Calculated properties

r²SCAN+rVV10 run on amorphous silicon boron lanthanum oxide (Si0.57B0.23La0.2O1.785) (remark: a learned potential made the glass) finished: mass density ρ_m = 3.251 g/cm³, tensile modulus = 56.449 GPa, average cation coordination number = 4.405, average bond length = 1.881 Å, formation energy E_f = -3.047 eV per atom
r²SCAN run on Fe4ZnGe [C2/m] finished: 3d-projected electron count per Fe site in the occupied bands = 6.8, DOS-weighted average of E − E_F over occupied Fe 3d states = -2.56 eV, 3d-projected electron count per Zn site in the occupied bands = 9.9, DOS-weighted average of E − E_F over occupied Zn 3d states = -7.78 eV, 4s-projected electron count per Ge site in the occupied bands = 1.5, DOS-weighted average of E − E_F over occupied Ge 4s states = -9.95 eV
r²SCAN run on L21 ScPd2Al finished: 400–700 nm absorption cross section per volume of a sphere in water in the small-particle limit = 28 μm²/μm³, 700–1350 nm absorption cross section per volume of a sphere in water in the small-particle limit = 4.5 μm²/μm³
LDA run on cubic TiFePb2O6 [Fm-3m] (remark: doubtful: it includes the strain energy of another functional's geometry) finished: E_form = -2.18 eV per atom